r2SCAN and PBEsol+U predicts that CeMg2H7 (space group P4_12_12, tetragonal) has a high-frequency relative permittivity of 6.71, an optical refractive index of 2.59, a Δn of 0.040, a sub-bandgap reflectance of 0.196 and an α_el of 14.6 Å³ per formula unit.
r2SCAN+D3 gives Ba5Nb4O15 (space group P-3m1, trigonal) a high-frequency relative permittivity of 4.66.
DFT-HSE06 predicts that Na2B2O4(OH)4·6H2O (space group P-1, triclinic) has a high-frequency relative permittivity of 2.17, an optical refractive index of 1.47, a Δn of 0.074, a sub-bandgap reflectance of 0.037 and an α_el of 18.6 Å³ per formula unit.
DFT-HSE06 gives SrCa2SnTe4 (space group P2/m, monoclinic) a high-frequency relative permittivity of 7.68, an optical refractive index of 2.77, a Δn of 0.119, a sub-bandgap reflectance of 0.221 and an α_el of 44.1 Å³ per formula unit.